Simulation summary

Task: estimate the r2SCAN meta-GGA result for Ba12Ag6In (Im-3).
Answer: Vzz(In) 0.00 ×10²¹ V/m²

Q: What does r2SCAN+rVV10 give for YAuTe2 (Amm2)?
A: The Vzz(Y) is 4.05 ×10²¹ V/m² and the ηQ(Y) is 0.09.

Q: What does r2SCAN meta-GGA give for Gd2YMg3Pd2Au (Amm2)?
A: The Vzz(Gd) is 3.35 ×10²¹ V/m², the ηQ(Gd) is 0.79, the Gd quadrupolar coupling constant CQ (absolute value) is 103 MHz, the highest NQR transition frequency for Gd is 56.6 MHz, the Vzz(Y) is 2.31 ×10²¹ V/m² and the ηQ(Y) is 0.54.

Q: What does r2SCAN+rVV10 give for C3H11Br3InNSi (P21/c)?
A: The Vzz(N) is 2.95 ×10²¹ V/m², the ηQ(N) is 0.66, the N quadrupolar coupling constant CQ (absolute value) is 1.46 MHz, the highest NQR transition frequency for N is 1.34 MHz, the Vzz(In) is -2.27 ×10²¹ V/m² and the ηQ(In) is 0.36.

Task: estimate the r2SCAN+rVV10 result for ordered CeOI0.75Br0.25 (P4mm).
Answer: Vzz(Br) -7.32 ×10²¹ V/m², ηQ(Br) 0.16, Br quadrupolar coupling constant CQ (absolute value) 54.6 MHz and highest NQR transition frequency for Br 27.4 MHz

Task: estimate the r2SCAN meta-GGA result for TaVNi (Imma).
Answer: Vzz(Ta) -1.38 ×10²¹ V/m², ηQ(Ta) 0.90, Ta quadrupolar coupling constant CQ (absolute value) 106 MHz, highest NQR transition frequency for Ta 20.7 MHz, Vzz(V) 2.33 ×10²¹ V/m² and ηQ(V) 0.56

Q: What does r2SCAN+rVV10 give for ordered KHg0.5Cd0.5Br3 (R3)?
A: The Vzz(Cd) is 1.49 ×10²¹ V/m² and the ηQ(Cd) is 0.00.

Task: estimate the r2SCAN meta-GGA result for Ag4Au5 (I4/mmm).
Answer: Vzz(Ag) -0.51 ×10²¹ V/m²

Q: What does r2SCAN meta-GGA give for Ir2Ga (P2/m)?
A: The Vzz(Ga) is -4.14 ×10²¹ V/m², the ηQ(Ga) is 0.32, the Ga quadrupolar coupling constant CQ (absolute value) is 17.1 MHz and the highest NQR transition frequency for Ga is 8.70 MHz.

Q: What does r2SCAN meta-GGA give for Sr2Pd6AlAs (R-3m)?
A: The Vzz(Sr) is -2.84 ×10²¹ V/m², the ηQ(Sr) is 0.00, the Sr quadrupolar coupling constant CQ (absolute value) is 20.9 MHz, the highest NQR transition frequency for Sr is 3.48 MHz, the Vzz(Al) is -5.72 ×10²¹ V/m² and the ηQ(Al) is 0.00.

Task: estimate the r2SCAN meta-GGA result for CaIr4P3 (P4/mmm).
Answer: Vzz(Ca) -1.41 ×10²¹ V/m², ηQ(Ca) 0.00, Ca quadrupolar coupling constant CQ (absolute value) 1.39 MHz and highest NQR transition frequency for Ca 0.298 MHz

Task: estimate the r2SCAN meta-GGA result for Sr2YPd4Sb3 (P-4m2).
Answer: Vzz(Sr) 2.33 ×10²¹ V/m², ηQ(Sr) 0.71, Sr quadrupolar coupling constant CQ (absolute value) 17.2 MHz, highest NQR transition frequency for Sr 2.74 MHz, Vzz(Y) 7.51 ×10²¹ V/m² and ηQ(Y) 0.00